We ran r²SCAN+rVV10 on BaTe<sub>3</sub> (barium tritelluride) [P-42<sub>1</sub>m, tetragonal] and found that its ΔE<sub>f</sub> is -1.08 eV/atom.
We ran DFT-PBEsol on Y<sub>3</sub>PtZn<sub>2</sub> [P4/mmm, tetragonal] and found that its ΔE<sub>f</sub> is -0.65 eV/atom.
When Zr<sub>4</sub>C<sub>3</sub>N [R-3m, rhombohedral] is calculated with DFT (r2SCAN), the ΔE<sub>f</sub> is -1.28 eV/atom.
When Al<sub>4</sub>PNSb<sub>2</sub> [I-42m, tetragonal] is calculated with MACE-MPA-0 (machine-learned potential), the ΔE<sub>f</sub> is -0.38 eV/atom.
We ran DFT (r2SCAN) on the lanthanum zinc aluminum sulfide La₃ZnAlS₇ [P6₃] and found that its ΔE<sub>f</sub> is -2.02 eV/atom.
When Ca<sub>3</sub>Ta<sub>2</sub>O<sub>8</sub> [I4<sub>1</sub>/a, tetragonal] is calculated with DFT (r2SCAN), the ΔE<sub>f</sub> is -3.31 eV/atom.
When Cs<sub>2</sub>Ag<sub>2</sub>ZnAs<sub>2</sub> [C2/m, monoclinic] is calculated with r²SCAN+rVV10, the ΔE<sub>f</sub> is -0.36 eV/atom.
When RuPtP [F-43m, cubic] is calculated with PET-OMat-S (machine-learned potential), the ΔE<sub>f</sub> is -0.49 eV/atom.
We ran r²SCAN+rVV10 on Ru(NH<sub>3</sub>)<sub>4</sub>(HSO<sub>3</sub>)<sub>2</sub> [P2<sub>1</sub>/c, monoclinic] and found that its ΔE<sub>f</sub> is -0.77 eV/atom.
When ScAsSe [I4/mmm] is calculated with DFT (r2SCAN), the ΔE<sub>f</sub> is -1.36 eV/atom.
When LaCo<sub>2</sub>F<sub>7</sub> [P2<sub>1</sub>, monoclinic] is calculated with r²SCAN+U, the ΔE<sub>f</sub> is -3.18 eV/atom.
We ran DFT (LDA) on MoSn<sub>2</sub> [I4/mcm, tetragonal] and found that its ΔE<sub>f</sub> is 0.04 eV/atom.